When CaY3Ni14 (space group R3m) is calculated with r2SCAN + spin-orbit coupling, the magnetic anisotropy energy (MAE) is 0.0077 meV per magnetic atom and the spin magnetization μ₀M is 0.19 T.